Zn₃As₂ (zinc arsenide) [Cmcm, #63] (non-spin-polarized) was studied in r2SCAN+rVV10, where its density ρ equals 5.68 g/cm3, its cohesive energy equals 2.39 eV per atom and its density of states at the Fermi level equals 0.057 per eV per atom. Experimentally, Zn3As2 (phase not stated) has a density of 5.53 g/cm³ (300 K).